DFT results

monoclinic Al8AuRh2 [C2/m] by r²SCAN → shortest Al–Al distance 2.43 Å, dNN(Rh–Al) 2.52 Å, dNN(Au–Al) 2.61 Å
rhombohedral Sc5La [R32] by r²SCAN → shortest Sc–Sc distance 3.28 Å, dNN(La–Sc) 3.33 Å